1. tetragonal MnCuTlS2 (space group I-4m2): r²SCAN m_e* (DOS) 0.40 m_0, N_C (300 K) 6.4e+18 per cm³, energy of the next same-spin conduction band above the lowest conduction band 0.19 eV, hole effective mass 1.6 m_0, density-of-states mass m_d* for holes 3.8 m_0, effective density of states in the valence band at room temperature 1.9e+20 per cm³
2. hexagonal Ti2ScB6 (space group P6/mmm): PBEsol ρ_el-ph (T = 300 K, lowest-resistivity direction) 5.73 μΩ-cm, resistivity anisotropy ρ_max/ρ_min 1.29, phonon-limited electrical resistivity at 77 K from the Ziman formula 0.15 μΩ-cm, temperature coefficient of resistivity (TCR) due to electron-phonon scattering at room temperature 0.553 % per K, electron mean free time in the Drude model at room temperature 31.6 fs, ħω_p (PBEsol) 4.99 eV